First-principles data

r²SCAN run on Nb2Se3 (P21/m) finished: volume of the conventional unit cell (10 atoms) = 206.5 Å³, volume per atom = 20.65 Å³
r²SCAN run on CaLaTaO4F2 (P-1, no. 2) finished: volume of the conventional unit cell = 249.3 Å³, number of formula units Z = 2, volume per atom = 13.85 Å³
CHGNet 0.3.0 (machine-learned potential) run on iron(III) niobate (Cmmm, no. 65) (remark: not the ground state) finished: volume of the conventional unit cell (Z = 2) = 138.3 Å³
r²SCAN+rVV10 run on BaMg2Bi2 (P-3m1, no. 164) finished: volume of the conventional unit cell (5 atoms) = 168.9 Å³, volume per atom = 33.79 Å³
r²SCAN+U run on EuVF6 (R-3, no. 148) finished: volume of the conventional unit cell (hexagonal axes, Z = 3) = 370.8 Å³, volume per atom = 15.45 Å³
WC run on WMoGe4 (P4/mmm, no. 123) finished: volume of the conventional unit cell (6 atoms) = 89.90 Å³
vdW-DF2 run on CsNaIn2Si2 (P4mm, no. 99) finished: volume of the conventional unit cell = 207.5 Å³, number of atoms in the cell = 6, volume per atom = 34.58 Å³
HSEsol run on Rb2SiP2 (Ibam, no. 72) finished: volume of the conventional unit cell (20 atoms) = 578.4 Å³
HSEsol run on silver iodate (Pca2_1, no. 29) finished: volume of the conventional unit cell = 604.4 Å³, number of atoms in the cell = 40
r²SCAN run on Ti2TaC2 (P6_3/mmc, no. 194) finished: volume of the conventional unit cell (Z = 2) = 124.2 Å³
r²SCAN run on Au4Ga3 (I4/mmm, no. 139) finished: volume of the conventional unit cell (Z = 2) = 243.0 Å³
GGA-PBEsol run on Ba2TiSnO6 (Fm-3m, no. 225) finished: volume of the conventional unit cell (40 atoms) = 534.8 Å³
r²SCAN run on Ba2CuWO6 (I4/mmm, no. 139) finished: volume of the conventional unit cell = 269.8 Å³, number of atoms in the cell = 20
vdW-DF2 run on Ba4SnS5 (I4/m) finished: volume of the conventional unit cell = 681.9 Å³, number of atoms in the cell = 20, volume per atom = 34.10 Å³
SevenNet-0+D3(BJ) (machine-learned potential) run on Ba5SrPbSnO2 (P4/mmm, no. 123) finished: volume of the conventional unit cell = 320.2 Å³, number of atoms in the cell = 10
r²SCAN run on HfGeSi2O8 (P3m1, no. 156) finished: volume of the conventional unit cell (12 atoms) = 248.3 Å³, volume per atom = 20.69 Å³